First-principles data

magnesium orthostannate (P4₁22) was studied in r2SCAN (remark: signs depend on the cell's orientation), where its Pockels tensor component r41 (electronic part) equals 0.00 pm/V. Ba₂CdAs₂ (Cmc2₁) was studied in r²SCAN and r²SCAN+rVV10 (remark: signs depend on the cell's orientation), where its Pockels tensor component r13 (electronic part) equals 0.47 pm/V, its Pockels tensor component r33 (electronic part) equals 0.83 pm/V, its Pockels tensor component r51 (electronic part) equals 0.48 pm/V, its Pockels tensor component r23 (electronic part) equals -0.21 pm/V and its Pockels tensor component r42 (electronic part) equals -0.20 pm/V. potassium lithium sulfate (P6₃) was studied in r2SCAN (remark: signs depend on the cell's orientation), where its Pockels tensor component r33 (electronic part) equals -0.60 pm/V, its Pockels tensor component r51 (electronic part) equals 0.38 pm/V, its Pockels tensor component r13 (electronic part) equals 0.38 pm/V and its Pockels tensor component r41 (electronic part) equals 0.00 pm/V. Ag₂SiS₃ (Cmc2₁) was studied in r2SCAN (remark: signs depend on the cell's orientation), where its Pockels tensor component r51 (electronic part) equals 1.08 pm/V, its Pockels tensor component r13 (electronic part) equals 1.14 pm/V, its Pockels tensor component r42 (electronic part) equals 1.06 pm/V, its Pockels tensor component r23 (electronic part) equals 1.08 pm/V and its Pockels tensor component r33 (electronic part) equals -0.18 pm/V. Within r²SCAN and r²SCAN+rVV10, Ga2TeS2 (I41md) (remark: signs depend on the cell's orientation) is found to have a Pockels tensor component r33 (electronic part) of -1.33 pm/V, a Pockels tensor component r13 (electronic part) of 0.57 pm/V and a Pockels tensor component r51 (electronic part) of 0.61 pm/V. Within r2SCAN, tin niobate (R3m) (remark: signs depend on the cell's orientation) is found to have a Pockels tensor component r51 (electronic part) of -0.88 pm/V, a Pockels tensor component r33 (electronic part) of -3.14 pm/V, a Pockels tensor component r22 (electronic part) of 0.35 pm/V and a Pockels tensor component r13 (electronic part) of -0.86 pm/V. BaCaZnAs₂ (Cmc2₁) was studied in r²SCAN and r²SCAN+rVV10 (remark: signs depend on the cell's orientation), where its Pockels tensor component r33 (electronic part) equals 0.41 pm/V, its Pockels tensor component r13 (electronic part) equals -0.12 pm/V, its Pockels tensor component r51 (electronic part) equals -0.12 pm/V, its Pockels tensor component r23 (electronic part) equals 0.17 pm/V and its Pockels tensor component r42 (electronic part) equals 0.17 pm/V. Sr₂ZnAsP (Cmc2₁) was studied in r²SCAN and r²SCAN+rVV10 (remark: signs depend on the cell's orientation), where its Pockels tensor component r42 (electronic part) equals -0.47 pm/V, its Pockels tensor component r13 (electronic part) equals 0.19 pm/V, its Pockels tensor component r23 (electronic part) equals -0.49 pm/V, its Pockels tensor component r51 (electronic part) equals 0.19 pm/V and its Pockels tensor component r33 (electronic part) equals 1.15 pm/V. Within r2SCAN, CdZnSeS (P3m1) (remark: signs depend on the cell's orientation) is found to have a Pockels tensor component r33 (electronic part) of -3.71 pm/V, a Pockels tensor component r51 (electronic part) of -0.11 pm/V, a Pockels tensor component r22 (electronic part) of -0.35 pm/V and a Pockels tensor component r13 (electronic part) of -0.12 pm/V. CuH10C10P2O2I (C2) was studied in r²SCAN and r²SCAN+rVV10 (remark: signs depend on the cell's orientation), where its Pockels tensor component r32 (electronic part) equals 0.89 pm/V, its Pockels tensor component r61 (electronic part) equals 1.18 pm/V, its Pockels tensor component r12 (electronic part) equals 1.10 pm/V, its Pockels tensor component r22 (electronic part) equals 0.23 pm/V, its Pockels tensor component r41 (electronic part) equals -0.38 pm/V and its Pockels tensor component r63 (electronic part) equals -0.35 pm/V. Au₃NbTe₂Se₂ (Cmm2) was studied in r²SCAN and r²SCAN+rVV10 (remark: signs depend on the cell's orientation), where its Pockels tensor component r42 (electronic part) equals 1.76 pm/V, its Pockels tensor component r23 (electronic part) equals 1.68 pm/V, its Pockels tensor component r13 (electronic part) equals -0.01 pm/V, its Pockels tensor component r33 (electronic part) equals -1.49 pm/V and its Pockels tensor component r51 (electronic part) equals -0.01 pm/V. Within r2SCAN, La₃(TeO₆)(BO₃) (P6₃) (remark: signs depend on the cell's orientation) is found to have a Pockels tensor component r13 (electronic part) of -0.09 pm/V, a Pockels tensor component r51 (electronic part) of -0.09 pm/V, a Pockels tensor component r41 (electronic part) of 0.00 pm/V and a Pockels tensor component r33 (electronic part) of 0.03 pm/V. CaBi₂TiO₆ (R3) was studied in r2SCAN (remark: signs depend on the cell's orientation), where its Pockels tensor component r33 (electronic part) equals -1.54 pm/V, its Pockels tensor component r13 (electronic part) equals -0.72 pm/V, its Pockels tensor component r51 (electronic part) equals -0.81 pm/V, its Pockels tensor component r41 (electronic part) equals 0.00 pm/V, its Pockels tensor component r11 (electronic part) equals -0.39 pm/V and its Pockels tensor component r22 (electronic part) equals 0.49 pm/V. Cu3P11 (Cm) was studied in r2SCAN (remark: signs depend on the cell's orientation), where its Pockels tensor component r62 (electronic part) equals 1.28 pm/V, its Pockels tensor component r21 (electronic part) equals 1.23 pm/V, its Pockels tensor component r42 (electronic part) equals -0.85 pm/V, its Pockels tensor component r11 (electronic part) equals -0.62 pm/V, its Pockels tensor component r23 (electronic part) equals -0.83 pm/V and its Pockels tensor component r33 (electronic part) equals -0.71 pm/V. CdGa₄As₄S (R3m) was studied in r2SCAN (remark: signs depend on the cell's orientation), where its Pockels tensor component r33 (electronic part) equals -3.99 pm/V, its Pockels tensor component r22 (electronic part) equals 3.07 pm/V, its Pockels tensor component r51 (electronic part) equals 2.09 pm/V and its Pockels tensor component r13 (electronic part) equals 1.96 pm/V. Bi12SiO20 (I23) was studied in r2SCAN (remark: signs depend on the cell's orientation), where its Pockels tensor component r41 (electronic part) equals 0.61 pm/V.